Simulation summary

When PrCr2Si2C [P4/mmm] is calculated with r²SCAN (remark: without LO-TO splitting), the highest-frequency Γ mode without LO–TO splitting is 569 cm-1.

We ran r2SCAN+rVV10 on Ca2LaZn2Ge2 [R-3m] and found that its wavelength of the reflectance dip is 470 nm and its R at the reflectance dip is 40 %.

When VNbMoP3 [R3] (-0.8% equibiaxial strain in (0001)) is calculated with r2SCAN+D3(BJ)-ATM, the atomic volume is 14 A^3/atom.

We ran r2SCAN+rVV10 on Ba(OH)Br·2H2O [P4/nmm] and found that its shear modulus μ is 14.1 GPa, its Young's modulus (Y) is 36.7 GPa, its Poisson's ratio is 0.30, its mass density is 3.75 g/cm³, its K is 29.4 GPa and its universal elastic anisotropy (AU) is 1.6.

We ran r²SCAN on Ti8Co2Bi [C2/m] and found that its Bader partial charge averaged over Ti sites is 0.78 e, its Bader partial charge averaged over Co sites is -2.35 e and its Bader partial charge averaged over Bi sites is -1.55 e.

We ran GGA-PBEsol on SrPtAs [P6_3/mmc] and found that its ρ0 × λ (∥ c) is 71.90 10⁻¹⁶ Ω m².

When SrCaCoF7 [Pnma] is calculated with r2SCAN+U, the phonon contribution to the Helmholtz free energy (T = 50 K) is 47 meV/atom, the phonon contribution to the Helmholtz free energy (T = 100 K) is 45 meV/atom, the phonon contribution to the Helmholtz free energy (T = 200 K) is 32 meV/atom, the phonon contribution to the Helmholtz free energy (T = 298 K) is 9 meV/atom, the phonon contribution to the Helmholtz free energy (T = 600 K) is -99 meV/atom and the phonon contribution to the Helmholtz free energy (T = 1000 K) is -301 meV/atom.

We ran r²SCAN on Ta2Ru6B [Fm-3m] and found that its Vzz at the Ta nucleus is 0.00 ×10²¹ V/m², its Vzz at the Ru nucleus is -6.53 ×10²¹ V/m², its electric field gradient asymmetry η at the ruthenium nucleus is 0.00, its unsigned quadrupole coupling constant (QCC) of Ru is 72.6 MHz, its frequency of the uppermost Ru NQR line is 21.8 MHz and its Vzz at the B nucleus is 0.00 ×10²¹ V/m².

When NbRh3Ga2 [P4/mmm] (constrained to the VRh3Ga2 lattice) is calculated with PET-OMat-S (machine-learned potential), the lowest q = 0 optical phonon frequency ν_opt (minus sign if imaginary) is 100.8 cm-1.

We ran HSE on FeCuP6 [C2/m] and found that its theoretical E_gap is 0.0 eV.

When Hf2TiSe3Te3 [P3m1] is calculated with r2SCAN+D3(BJ), the atomic volume is 27 A^3/atom.

When V3Mo2Mn [Cmmm] is calculated with r²SCAN, the maximum spin moment within an atomic sphere is 2.63 μ_B.